413 MAX phase AlTi4N3 | LAK | E_form -1.52 eV atom⁻¹
LaMg2NbN4(010) slab in Pmn2_1, Mg2N2-terminated, with N beneath, from the bulk band edges | HSE06 | surface electron affinity (EA) 1.83 eV
La2PdCu3P4 in P-4m2 | r2SCAN | ε_2^inter(0.5 eV) 47 | ε_2^inter(0.75 eV) 24 | ε_2^inter(1 eV) 16 | ε_2^inter(1.25 eV) 13 | ε_2^inter(1.5 eV) 12 | ε_2^inter(2 eV) 18
Fe0.25In1.75O3 in R-3c, random alloy | HSE06 | calculated band gap 2.76 eV
Hf3CoNi2Si3 in P3m1, +3% [0001] uniaxial strain | r2SCAN | mean atomic volume 16.3 Å3/atom
Fe3Pd4Si in I4/mmm | HSE06 (remark: not the ground state) | highest spin moment of any atom 3.608 μ_B
samarium gallium garnet (Sm3Ga5O12), (110)-oriented surface | r2SCAN | γ_surf 1.88 J m-2
cubic magnesium germanide | r2SCAN | rms atomic displacement of magnesium per Cartesian direction at 298 K 0.099 Å | rms atomic displacement of germanium per Cartesian direction at 298 K 0.083 Å
LiAgAt2 in P3m1 | r2SCAN+rVV10 shifted to the HSE06 gap | calculated absorption onset relative to the band gap 0.03 eV | threshold energy for direct absorption of 10 per micrometer 3.46 eV | direct absorption coefficient at 589 nm 0.00 per μm | limiting efficiency of a 0.5-micrometre-thick solar cell based on the direct absorption spectrum 15.5 %
samarium(III) bromide in Cmcm | r2SCAN+rVV10 | bulk modulus K 26 GPa
72.2HfO2·18.3La2O3·9.5ZrO2 glass | r2SCAN+rVV10 (remark: a learned potential made the glass) | average Born effective charge of Hf 4.91 e | average Born effective charge of La 4.24 e | average Born effective charge of O -2.54 e | average Born effective charge of Zr 4.95 e
C11H13NO3S in P-1 | r2SCAN+rVV10 | E_form -0.25 eV atom⁻¹
MgZn3S4 in P-43m, V_Zn center | r2SCAN with HSE06 band edges (remark: further charges may be stable) | (3+/2+) defect level above the top of the valence band 0.20 eV | (3+/2+) defect level below the bottom of the conduction band 3.37 eV | (2+/0) defect level above the top of the valence band 0.63 eV | (2+/0) defect level below the bottom of the conduction band 2.94 eV | (−/2−) defect level above the top of the valence band 1.56 eV | (−/2−) defect level below the bottom of the conduction band 2.00 eV
Ru3PtAl4 in R-3m | PET-OMat-S (machine-learned potential) | G_H 112.2 GPa | polycrystalline Young's modulus (Hill) 282.6 GPa | C11 348.1 GPa | C12 122.3 GPa | C13 119.6 GPa | C33 348.6 GPa
Ba2In2Bi5 in P4/mmm | r2SCAN+rVV10 | ε_2^inter(3 eV) 10 | ε_2^inter(5 eV) 4.9
Ca2Pt4InSb3 in P-4m2 | r2SCAN | mean atomic volume 22.3 Å3/atom